{"compound": "Na3Cd2SbO6", "space_group": "C2/c, monoclinic", "method": "DFT (r2SCAN)", "formation energy [eV per atom]": -1.67}
{"compound": "barium pentatitanate", "space_group": "P21/c, monoclinic", "system": "Ba vacancy (V_Ba), under the most favorable growth conditions for the defect", "method": "r2SCAN with HSE06 band edges", "remark": "further charges may be stable", "formation energy with Fermi level in mid gap [eV]": 2.35}